Computed values

Boltzmann equation in r²SCAN+U, with K's mass set to 132.9 predicts that KGdCuO3 [C2/m, #12] (temperature: 300, mass of: K, mass: 132.9) (remark: without scattering by spins) has a b-axis κL at 300 K (r2SCAN+U, phonon BTE, one element's mass altered) of 6.55 W/(m·K) and a c-axis lattice thermal conductivity at 300 K from the Boltzmann transport equation in r2SCAN+U with the atomic mass of one element modified of 2.43 W/(m·K).